- F6 Ni1 Ti1 in R-3, no. 148: r²SCAN+U and HSE06 high-frequency dielectric constant ε∞ 2.49, ionic dielectric constant 4.03, refractive index n 1.58, birefringence 0.017, sub-gap reflectivity R 0.050, electronic polarizability 8.00 Å³ per formula unit
- Rb2F13 in P-1: HSE06 theoretical band gap 3.95 eV
- C3H5N5 in P21/c, no. 14: r²SCAN+rVV10 formation energy from the elements -0.17 eV/atom
- Ca2 Ir4 Mn1 P3 in P-4m2, no. 115: r2SCAN magnitude of the Mn spin magnetic moment with spin-orbit coupling 3.32 Bohr magnetons
- Cu1 Mn1 S3 Sr1 in P21/m, no. 11: r2SCAN average QTAIM charge of Sr 1.53 e, average QTAIM charge of Cu 0.45 e, average QTAIM charge of Mn 1.35 e, average QTAIM charge of S -1.11 e
- crystalline AlRu gate electrode on amorphous hafnium oxide, with 2 interfacial O atoms per nm²: r²SCAN with HSE06 band edges (remark: a learned potential made the glass; doubtful) hole injection barrier 3.701 eV
- Ca2 N1 Tl2 in P-3m1, no. 164: r2SCAN distance between the nearest calcium and nitrogen atoms 2.40 angstrom, shortest Tl–Tl distance 3.33 angstrom
- Al1 Ge1 Te1 in R-3m, no. 166, holes: r²SCAN with spin–orbit coupling (remark: The undoped crystal's own electrons and holes change the coefficient by 10 μV/K or more up to 10¹⁸ per cm³ at 900 K, and the second set's often at heavier doping and lower temperature too. Those values hang on the gap, and on giving electrons and holes the same relaxation time. r2SCAN usually makes a gap too narrow. HSE06 gives these bands a gap of 1.19 eV) maximum PF/τ at 300 K 3.6 ×10¹⁰ W/(m K² s), maximum PF/τ at 600 K 9.7 ×10¹⁰ W/(m K² s), maximum PF/τ at 900 K 17 ×10¹⁰ W/(m K² s)
- Al1 Co3 in Pmmn, no. 59: r2SCAN magnetic moment 1.17 μ_B/atom
- CaGeTe2 in P4/mmm: r²SCAN+rVV10 ρ 5.19 g/cm^3, cohesive energy of the solid 3.72 eV/atom
- Al2 La3 Sn2 Tl2 in Cm, no. 8: r2SCAN formation energy from the elements -0.59 eV/atom
- In on N-terminated diamond(110): r²SCAN with HSE06 band edges (remark: this method failed its lab check) electron injection barrier 2.99 eV, hole injection barrier 2.30 eV
- nickel monosilicide (001) contact on Y2MoO6 (110): r²SCAN+rVV10 with HSE06 band edges (remark: this method failed a lab check: a barrier's change between two metals on one substrate) electron injection barrier 0.31 eV, hole injection barrier 3.02 eV
- Ag2 O6 Te1 Zr1 in R-3, no. 148, electron transport: r²SCAN with spin–orbit coupling peak relaxation-time-normalized power factor at 300 K with S at least 100 μV K⁻¹ in absolute value 8.4 ×10¹⁰ W/(m K² s)
- Ir1 Zn4 Zr5 in P4/mmm, no. 123: r2SCAN elastic stiffness constant C11 158 GPa, elastic stiffness constant C12 120 GPa, elastic stiffness constant C13 109 GPa, elastic stiffness constant C33 154 GPa, elastic stiffness constant C44 60.0 GPa, elastic stiffness constant C66 73.3 GPa
- Ag1 Cu1 Te3 Ti1 in C2/m, no. 12: r²SCAN+rVV10 average QTAIM charge of Ag 0.03 e, average QTAIM charge of Cu 0.14 e, average QTAIM charge of Ti 1.49 e, average QTAIM charge of Te -0.55 e
- weberite-type Ag2NiCrF7 in Imma, no. 74: r²SCAN+U electron DOS effective mass 3.6 m0, effective density of states for electrons at T = 300 K 1.7e+20 per cm³, gap to the next-higher conduction band in the same spin channel 0.24 eV, energy separation to the opposite-spin conduction band minimum 0.24 eV, effective mass (holes) 7.9 m0, density of states effective mass of holes 5.2 m0
- Ca3 In11 in Immm, no. 71: r2SCAN ħω_p 4.50 eV, √⟨v_F²⟩ 7.57 ×10⁵ m/s, ρ·λ 20.0 ×10⁻¹⁶ Ω m², ωp,min 4.28 eV, highest plasma frequency ωp in any direction 4.82 eV, ρλ along the most favorable axis 17.3 ×10⁻¹⁶ Ω m²
- Hg1 I2 in Cmce, no. 64: HSE06+D3 theoretical smallest direct gap 2.38 eV, ρ 6.51 g/cm^3 [expt.: Hg1 I2 (P42/nmc): density 6.4 g/cm³ (300 K); Hg1 I2 (tetragonal, P42/nmc): band gap 2.13 eV (300 K, direct)]
- Ag1 Cs1 K2 S2 in Pnnm, no. 58: r²SCAN+rVV10 shifted to the HSE06 gap E_onset (direct absorption, α = 1/μm) 3.78 eV, theoretical E_onset − Eg 0.42 eV, E_onset (direct absorption, α = 10/μm) 3.98 eV, absorption coefficient at 589 nm from direct transitions 0.00 per μm, ideal solar cell efficiency for a 0.5 μm thick absorber with direct absorption only 0.3 %
- Rb3CmF8 in I4/mmm: HSE06 theoretical smallest direct gap 1.17 eV, theoretical band-gap energy (incl. SOC) 1.17 eV
- Ag1 S1 Se1 Y1 in R3m, no. 160: MACE-MPA-0 (machine-learned potential) lowest zone-center optical phonon frequency (negative if imaginary) 39.87 1/cm
- F5 Li1 Np1 in C2/c, no. 15: r²SCAN shifted to the HSE06 gap refractive index (589 nm, 59° from c) 1.44, n (E ∥ b, λ = 589 nm) 1.46, index of refraction at 29° to the a-axis for a wavelength of 589 nm 1.47
- Pd1 Y2 Zn3 in Pmm2, no. 25: r2SCAN resistivity–mean free path product along the worst axis 15.1 ×10⁻¹⁶ Ω m²